Calculated properties

r2SCAN meta-GGA predicts that S substituting for O complexed with Sn substituting for Ga in beta-Ga<sub>2</sub>O<sub>3</sub> (space group C2/m) has a pairing energy (S<sub>O</sub><sup>2+</sup> + Sn<sub>Ga</sub><sup>1+</sup> ⇌ (S<sub>O</sub>-Sn<sub>Ga</sub>)<sup>3+</sup>, > 0 is attractive) of -0.97 eV and a pairing energy (S<sub>O</sub><sup>0</sup> + Sn<sub>Ga</sub><sup>1+</sup> ⇌ (S<sub>O</sub>-Sn<sub>Ga</sub>)<sup>1+</sup>, > 0 is attractive) of -0.19 eV. r2SCAN meta-GGA gives Sn on In's site next to Zn on In's site in zinc-blende InP (space group F-43m) a pairing energy (Sn<sub>In</sub><sup>1+</sup> + Zn<sub>In</sub><sup>1-</sup> ⇌ (Sn<sub>In</sub>-Zn<sub>In</sub>)<sup>0</sup>, > 0 is attractive) of 0.29 eV. HSE06 hybrid DFT predicts that Cl substituting for O complexed with Zr substituting for Al in alpha-Al<sub>2</sub>O<sub>3</sub> (space group R-3c) has a pairing energy (p-type limit, E<sub>F</sub> = E<sub>v</sub>, > 0 is attractive) of -0.38 eV, a pairing energy (E<sub>F</sub> = E<sub>v</sub> + E<sub>g</sub>/2, > 0 is attractive) of -0.38 eV and a pairing energy (neutral defects, > 0 is attractive) of 1.80 eV. r2SCAN meta-GGA predicts that B substituting for Ge complexed with B substituting for Si in zinc-blende GeSi (ordered mixed crystal) (remark: B_Si(-1) can rearrange into a lower defect) has a pairing energy (B<sub>Ge</sub><sup>1-</sup> + B<sub>Si</sub><sup>1-</sup> ⇌ (B<sub>Ge</sub>-B<sub>Si</sub>)<sup>2-</sup>, > 0 is attractive) of -0.88 eV. HSE06 hybrid DFT gives Mg substituting for Hf complexed with the O vacancy in monoclinic HfO<sub>2</sub> a pairing energy (Mg<sub>Hf</sub><sup>2-</sup> + V<sub>O</sub><sup>2+</sup> ⇌ (Mg<sub>Hf</sub>-V<sub>O</sub>)<sup>0</sup>, > 0 is attractive) of 1.78 eV, a pairing energy (Mg<sub>Hf</sub><sup>2-</sup> + V<sub>O</sub><sup>1+</sup> ⇌ (Mg<sub>Hf</sub>-V<sub>O</sub>)<sup>1-</sup>, > 0 is attractive) of 0.96 eV and a pairing energy (Mg<sub>Hf</sub><sup>2-</sup> + V<sub>O</sub><sup>0</sup> ⇌ (Mg<sub>Hf</sub>-V<sub>O</sub>)<sup>2-</sup>, > 0 is attractive) of 0.01 eV.